DFT results

r²SCAN+rVV10 predicts that tin(II) thiocyanate (Sn(SCN)2) (space group P-1) has a vibrational contribution to the free energy at 50 K of 83 meV/atom, a vibrational contribution to the free energy at 100 K of 78 meV/atom, a vibrational contribution to the free energy at 200 K of 61 meV/atom, a vibrational contribution to the free energy at 298 K of 36 meV/atom, a vibrational contribution to the free energy at 600 K of -76 meV/atom and a vibrational contribution to the free energy at 1000 K of -277 meV/atom. r²SCAN + spin-orbit coupling predicts that electron transport in TaRuAs (space group F-43m) (remark: The undoped crystal's own electrons and holes change the coefficient by 10 μV/K or more up to 10¹⁸ per cm³ at 900 K, and the second set's often at heavier doping and lower temperature too. Those values hang on the gap, and on giving electrons and holes the same relaxation time. r2SCAN usually makes a gap too narrow. HSE06 gives these bands a gap of 1.32 eV) has a peak thermoelectric power factor per relaxation time at 300 K of 17 ×10¹⁰ W/(m K² s), a peak thermoelectric power factor per relaxation time at 600 K of 54 ×10¹⁰ W/(m K² s) and a peak thermoelectric power factor per relaxation time at 900 K of 97 ×10¹⁰ W/(m K² s). HLE17 predicts that Mg3Te2Se (space group Immm) has a theoretical band-gap energy of 1.1 eV. r2SCAN predicts that RbMn(SeO4)2 (space group P-1) has a nearest-neighbour Se–O distance of 1.61 Å, a nearest-neighbour Mn–O distance of 1.91 Å and a nearest-neighbour Rb–O distance of 2.94 Å. r²SCAN+rVV10 predicts that Gd2GeAt2 (space group R-3m) has a m_e* in the ab plane of 0.32 mₑ and an effective electron mass in the c direction of 12 mₑ. AM05 predicts that sursassite (Mn2Al3Si3O11(OH)3) has a spin moment of manganese of 4.13 Bohr magnetons. r2SCAN gives HfCoRuIn (space group F-43m) a C11 of 269 GPa, a C12 of 107 GPa and a C44 of 103 GPa. r2SCAN predicts that SrMgAg2Au4 (space group R-3m) has an optical absorption per unit volume of a small spherical particle in water between 400 and 700 nm of 28 μm²/μm³ and an optical absorption per unit volume of a small spherical particle in water between 700 and 1350 nm of 3.4 μm²/μm³. HSE06 predicts that BeBr2·H2O (space group Cmc21) has a theoretical min. direct gap of 5.87 eV and a theoretical band-gap energy (incl. SOC) of 5.58 eV. r2SCAN predicts that Al4GaNP4 (space group Imm2) (+1% uniaxial strain along [001]) has a volume per atom of 18 Å3/atom. r²SCAN+rVV10 gives glassy Sb11Te59Se30 (remark: a learned potential made the glass) a density of 5.50 g cm⁻³. HSE06 gives La2AgF8 (space group C2/m) a maximum absolute local magnetic moment on Ag (atomic-sphere integration) of 0.62 Bohr magnetons. r²SCAN+rVV10 predicts that the (1-10) Sr2Sn(Se4)(OH)6·6H2O surface (space group P-1) (terminated by H (out of OH3) over O, H, Sr, OH2 (out of OH3) and 2 O, from the bulk band edges) has a surface electron affinity χ of 3.8 eV. r²SCAN shifted to the HSE06 gap gives RhAsSe (space group Pca21) a RI (long-wavelength limit) of 4.04, an optical dielectric constant of 16.3, a real part of the complex refractive index at 589 nm of 5.55, a long-wavelength Δn of 0.012, a refractive-index anisotropy at 589 nm of 0.110 and a photon energy hν at the 1 per micron onset of direct absorption of 2.01 eV. r2SCAN predicts that Pd5ZnIn2 (space group Pbam) has a nearest-neighbour Pd–Zn distance of 2.61 Å and a nearest-neighbour Pd–In distance of 2.74 Å. r2SCAN gives MgAg8Au2 (space group C2/m) an ε′(633 nm) of -18 and an ε″(633 nm) of 2.7.